First-principles data

Crystal & Space group & Method & Remark & Magnetic moment per formula unit [μB] \\
\hline
calcium manganese platinum germanide CaMnPtGe₂ & P4/nmm, No. 129 & DFT-r2SCAN & - & 0.00 \\
SnAsP & Pbam, No. 55 & r2SCAN+rVV10 & - & 0.00 \\
BaSiO₃ & Cmc2₁, No. 36 & PBE0 & - & 0.00 \\
chromium vanadium telluride CrV₂Te₆ & C2/m, No. 12 & r2SCAN+rVV10 & - & 5.2 \\
CuBe & Pm-3m & DFT-PBE & - & 0.00 \\
ZrVSbO₇ & P2₁/m, No. 11 & r2SCAN+rVV10 & - & 0.00 \\
thorium iron boride ThFe₂B₂ & I4/mmm, No. 139 & DFT-PBE & - & 0.00 \\
LaCeNi₂Bi₂ intermetallic & P4̄m2, No. 115 & DFT-r2SCAN & another spin order may be lower & 0.95 \\
Sr5V3Fe2O15 & P-3m1 & DFT-r2SCAN & another spin order may be lower & 9.0 \\
Ca₄Sn₃(AsS₆O₂₄)(AsO₄)(SO₄)₅ & P1, No. 1 & r2SCANh & - & 0.00 \\
Mo2V2S7Se & Pm & r2SCAN+rVV10 & another spin order may be lower & 1.87 \\
TiSi₂O₆ & P1̄, No. 2 & r2SCAN+rVV10 & - & 0.00 \\
FePt₈Zn₂ intermetallic & C2/m, No. 12 & DFT-r2SCAN & - & 4.44 \\
Sr₃Sc₂O₅Br₂ & I4/mmm, No. 139 & r2SCAN0 & - & 0.00 \\
copper oxide Cu₃O₄ & C2/m, No. 12 & r2SCAN+rVV10 & the magnetic order is undecided & 0.98 \\
barium chromium tin oxide Ba₂CrSn₂O₈ & P4bm, No. 100 & PBE+U & another spin order may be lower & 2.00 \\
LaNi₄Zn intermetallic & F4̄3m, No. 216 & DFT-r2SCAN & - & 0.77 \\
barium magnesium telluride BaMg₂Te₃ & Cc, No. 9 & DFT-r2SCAN & - & 0.00 \\
lanthanum manganese silicide LaMnSi₂ & Cmcm, No. 63 & AM05 & other calculations of this phase find no net moment & 1.80 \\
sodium praseodymium ruthenium oxide NaPr₂RuO₆ & P2₁/c, No. 14 & DFT-r2SCAN & 4f moments left out & 0.00 \\
cerium palladium silicide Ce₃Pd₄Si₄ & Immm, No. 71 & DFT-r2SCAN & - & 0.00 \\
K₂B₄O₇ & P1̄, No. 2 & DFT-r2SCAN & - & 0.00 \\
indium manganese gallium chloride InMnGaCl₆ & P312, No. 149 & DFT-HSE06 & another spin order may be lower & 5.00 \\
titanium zirconium molybdenum nitride TiZr₂MoN₄ & P3m1, No. 156 & BLYP & - & 0.00 \\